First-principles data

According to DFT (r2SCAN), Mn2Fe2Ir2AlB2 (space group Cmmm) (remark: the magnetic order is undecided) has a magnetic moment of 11.27 μB/formula unit.